Computed values

TaPt2 on H-terminated diamond(111)
functional: r²SCAN with HSE06 band edges
remark: this method failed its lab check
electron barrier height: 4.71 eV
hole barrier height: 0.59 eV

HfTiPt6 (P4/mmm)
functional: r2SCAN
electronic density of states at the Fermi level N(E_F): 0.14 per eV per atom

Ba4Zn2Si21 (Ama2)
functional: r2SCAN
Ba-5d N(E_F) per eV per Ba atom: 0.71
Zn-3d N(E_F) per eV per Zn atom: 0.010
Si-3p N(E_F) per eV per Si atom: 0.34

ordered Mg0.5Zn0.5Br2 (C2/m)
functional: r²SCAN+rVV10
Zn 3d orbital occupancy per atom: 10
zinc 3d band centre (filled states only, valence band top at zero): -5.40 eV
Br 4p orbital occupancy per atom: 5.6
bromine 4p band centre (filled states only, valence band top at zero): -1.55 eV

Ho4N2S3 (C2/m)
functional: r²SCAN shifted to the HSE06 gap
remark: 4f levels left out
theoretical absorption onset relative to the band gap: 0.95 eV
optical absorption edge at 10 μm⁻¹ (direct transitions only): 3.57 eV
direct absorption coefficient at 589 nm: 0.00 per μm
ideal solar cell efficiency for a 0.5 μm thick absorber with direct absorption only: 4.6 %

As2TeSe2 (C2/m)
functional: r²SCAN+rVV10
vibrational free energy at 50 K: 22 meV atom⁻¹
vibrational free energy at 100 K: 16 meV atom⁻¹
vibrational free energy at 200 K: -10 meV atom⁻¹
vibrational free energy at 298 K: -48 meV atom⁻¹
vibrational free energy at 600 K: -206 meV atom⁻¹
vibrational free energy at 1000 K: -477 meV atom⁻¹

LaCuZnP2 (P3m1)
functional: r2SCAN
one-dimensional r.m.s. amplitude of vibration of lanthanum atoms at 298 K: 0.076 Å
one-dimensional r.m.s. amplitude of vibration of copper atoms at 298 K: 0.110 Å
one-dimensional r.m.s. amplitude of vibration of zinc atoms at 298 K: 0.098 Å
one-dimensional r.m.s. amplitude of vibration of phosphorus atoms at 298 K: 0.081 Å

Co(VO)2(PO4)2 (P2_1/c)
functional: r²SCAN+U
constant-volume specific heat capacity at 298 K: 0.644 kJ/(kg K)

CePtAl5 (P4/mmm)
functional: r2SCAN
D(E_F) with spin-orbit interaction: 0.46 per eV per atom

chalcopyrite copper gallium telluride (I-42d), antisite Te on the Ga sublattice, Δμ at the growth limit of lowest defect ΔH_f
functional: r²SCAN+rVV10 with HSE06 band edges
formation energy at the VBM for charge state +1: 1.25 eV
formation energy at the VBM for charge state 0: 1.61 eV
formation energy at the VBM for charge state -1: 2.35 eV
formation energy at the VBM for charge state -2: 3.59 eV
formation energy at the VBM for charge state -3: 4.89 eV

Cd2SnHg3Te6 (Cm), at 2 gigapascals
functional: PBEsol
atomic volume: 26.8 Å^3/atom

YFe4Ge6 (I-42m)
functional: r2SCAN
total magnetic moment per atom: 0.00 μB/atom

Ba3InCmS6 (R-3c)
functional: r²SCAN+rVV10
maximum sphere-projected spin moment: 6.70 μB

Mg4InSn4 (I4/m)
functional: r2SCAN
interband part of Im ε(ω) at a photon energy of 0.5 eV: 161
interband part of Im ε(ω) at a photon energy of 0.75 eV: 109
interband part of Im ε(ω) at a photon energy of 1 eV: 71
interband part of Im ε(ω) at a photon energy of 1.25 eV: 57
interband part of Im ε(ω) at a photon energy of 1.5 eV: 38
interband part of Im ε(ω) at a photon energy of 2 eV: 19

VAgAl (P4/nmm)
functional: r2SCAN
rigidity modulus: 67.9 GPa
modulus of elasticity: 174 GPa
negative ratio of transverse to axial strain: 0.28
calculated density: 6.79 g/cm³
bulk modulus of elasticity: 131 GPa
A^U: 0.67

RbNbOBr2Cl2 (C2)
functional: r²SCAN+rVV10
distance to the convex hull: 3 meV atom⁻¹
cohesive energy (E_coh): 4.21 eV/atom
calculated density: 3.84 g/cm³